Calculated properties

Cu7Ir3Sr2 (No. 191)
functional: r2SCAN
unit cell volume: 196.1 Å³
number of formula units Z: 1